DFT results

monoclinic NbGa₂SbO₈ [P2]; DFT (r2SCAN); net moment 0.00 μB/formula unit
tetragonal VSnMnO₆ [P4₂nm]; r²SCAN+U+rVV10; net moment 4.00 μB/formula unit
mangangordonite (MnAl₂(PO₄)₂(OH)₂·8H₂O); r²SCAN+U; net moment 5.00 μB/formula unit
orthorhombic ThY₂S₄ [Cmmm]; DFT (r2SCAN); net moment 0.00 μB/formula unit
tetragonal PdMnY₂C [P4/mmm]; DFT (r2SCAN); net moment 0.00 μB/formula unit
orthorhombic CeNaP₂O₇ [Pnma]; r²SCAN+U; net moment 1.00 μB/formula unit
H8Ni3P2O12 [P21/c]; PBEsol+U (remark: another spin order may be lower); net moment 6.0 μB/formula unit
monoclinic RuPSe [P2₁/c]; DFT (r2SCAN); net moment 0.00 μB/formula unit